Computed values

Within r²SCAN, trigonal Al2Zn2Li5 [#164] is found to have a reflectivity at 450 nm of 42 %, a reflectivity at 550 nm of 33 %, a reflectivity at 633 nm of 57 % and a reflectivity at 650 nm of 62 %.
tetragonal Mo3Nb [#123] was studied in r²SCAN, where its reflectivity at 450 nm equals 61 %, its reflectivity at 550 nm equals 60 %, its reflectivity at 633 nm equals 61 % and its reflectivity at 650 nm equals 62 %.
Within r²SCAN, Sc3CoPd [Fmmm] is found to have a reflectivity at 450 nm of 48 %, a reflectivity at 550 nm of 49 %, a reflectivity at 633 nm of 48 % and a reflectivity at 650 nm of 49 %.
tetragonal Pt2RhNi [#123] was studied in r²SCAN, where its reflectivity at 450 nm equals 67 %, its reflectivity at 550 nm equals 72 %, its reflectivity at 633 nm equals 73 % and its reflectivity at 650 nm equals 73 %.
rhombohedral InNi2Ba [#166] was studied in r²SCAN, where its reflectivity at 450 nm equals 53 %, its reflectivity at 550 nm equals 47 %, its reflectivity at 633 nm equals 49 % and its reflectivity at 650 nm equals 49 %.
tetragonal Pd2CaGe2 [#139] was studied in r²SCAN, where its reflectivity at 450 nm equals 35 %, its reflectivity at 550 nm equals 54 %, its reflectivity at 633 nm equals 57 % and its reflectivity at 650 nm equals 57 %.
Within r²SCAN, tetragonal BeRu2V [#123] is found to have a reflectivity at 450 nm of 63 %, a reflectivity at 550 nm of 60 %, a reflectivity at 633 nm of 58 % and a reflectivity at 650 nm of 58 %.
Within r²SCAN, monoclinic AlGa4Hf [#11] is found to have a reflectivity at 450 nm of 68 %, a reflectivity at 550 nm of 68 %, a reflectivity at 633 nm of 67 % and a reflectivity at 650 nm of 67 %.
tetragonal Al2SbO6 [#136] was studied in r²SCAN, where its reflectivity at 450 nm equals 5 %, its reflectivity at 550 nm equals 4 %, its reflectivity at 633 nm equals 8 % and its reflectivity at 650 nm equals 8 %.
Within r²SCAN, CaPdZn [P-62m] is found to have a reflectivity at 450 nm of 51 %, a reflectivity at 550 nm of 68 %, a reflectivity at 633 nm of 74 % and a reflectivity at 650 nm of 75 %.
Within r²SCAN, tetragonal InPd4Hf3 [#123] is found to have a reflectivity at 450 nm of 34 %, a reflectivity at 550 nm of 39 %, a reflectivity at 633 nm of 49 % and a reflectivity at 650 nm of 52 %.
tetragonal BiLaSr [#129] was studied in r²SCAN+rVV10, where its reflectivity at 450 nm equals 44 %, its reflectivity at 550 nm equals 33 %, its reflectivity at 633 nm equals 37 % and its reflectivity at 650 nm equals 37 %.
orthorhombic TlAu5K3 [#74] was studied in r²SCAN, where its reflectivity at 450 nm equals 51 %, its reflectivity at 550 nm equals 50 %, its reflectivity at 633 nm equals 55 % and its reflectivity at 650 nm equals 55 %.
monoclinic AlAu11Ca [#12] was studied in r²SCAN, where its reflectivity at 450 nm equals 52 %, its reflectivity at 550 nm equals 67 %, its reflectivity at 633 nm equals 73 % and its reflectivity at 650 nm equals 73 %.
Within r²SCAN, tetragonal AlIn2La [#123] is found to have a reflectivity at 450 nm of 72 %, a reflectivity at 550 nm of 74 %, a reflectivity at 633 nm of 74 % and a reflectivity at 650 nm of 73 %.
Within r²SCAN, Ca4AuGa [C2/c] is found to have a reflectivity at 450 nm of 61 %, a reflectivity at 550 nm of 66 %, a reflectivity at 633 nm of 66 % and a reflectivity at 650 nm of 65 %.
LaIrInGa4 [P4/mmm] was studied in r²SCAN, where its reflectivity at 450 nm equals 51 %, its reflectivity at 550 nm equals 48 %, its reflectivity at 633 nm equals 58 % and its reflectivity at 650 nm equals 59 %.
Within r²SCAN, orthorhombic Ga4CuPtSc2 [#38] is found to have a reflectivity at 450 nm of 50 %, a reflectivity at 550 nm of 53 %, a reflectivity at 633 nm of 54 % and a reflectivity at 650 nm of 54 %.
hexagonal Cu2Pt3La [#191] was studied in r²SCAN, where its reflectivity at 450 nm equals 55 %, its reflectivity at 550 nm equals 61 %, its reflectivity at 633 nm equals 61 % and its reflectivity at 650 nm equals 61 %.
cubic Sn3YBa4O12 [#229] was studied in r²SCAN, where its reflectivity at 450 nm equals 11 %, its reflectivity at 550 nm equals 9 %, its reflectivity at 633 nm equals 8 % and its reflectivity at 650 nm equals 8 %.
cubic IrFe3 [#225] was studied in r²SCAN, where its reflectivity at 450 nm equals 48 %, its reflectivity at 550 nm equals 57 %, its reflectivity at 633 nm equals 59 % and its reflectivity at 650 nm equals 59 %.
Within r²SCAN, orthorhombic Sn2InRu [#63] is found to have a reflectivity at 450 nm of 51 %, a reflectivity at 550 nm of 51 %, a reflectivity at 633 nm of 49 % and a reflectivity at 650 nm of 49 %.
orthorhombic AlNi2La6 [#71] was studied in r²SCAN, where its reflectivity at 450 nm equals 56 %, its reflectivity at 550 nm equals 60 %, its reflectivity at 633 nm equals 61 % and its reflectivity at 650 nm equals 61 %.
trigonal Sb4PTe7 [#164] was studied in r²SCAN+rVV10, where its reflectivity at 450 nm equals 80 %, its reflectivity at 550 nm equals 76 %, its reflectivity at 633 nm equals 74 % and its reflectivity at 650 nm equals 73 %.